Simulation summary

formula; symmetry; method; result
CoZnTe2; R-3m; PBE; volume of the unit cell (hexagonal axes, Z = 3) 261.9 Å³
MnMoP2; P-3m1; PET-OMat-S (machine-learned potential); "unit-cell volume 54.23 Å³; number of formula units Z 1"